* Cs₂SnBr₂F₂ (Pnma, no. 62): r2SCAN pressure coefficient of the mean refractive index 59.41 10⁻³ per GPa, maximum stress-optic constant C 19.71 per TPa, largest longitudinal-mode acousto-optic figure of merit 90.30 10⁻¹⁵ s³/kg, maximum n⁷p²/(ρv) for Brillouin scattering 532.2 10⁻⁹ m² s/kg